First-principles data

Task: estimate the r2SCAN result for Pd3Cu2As in Cmmm.
Answer: CIE 1976 lightness 82, a* 0.00, CIE 1976 b* coordinate 5 and C*ab 5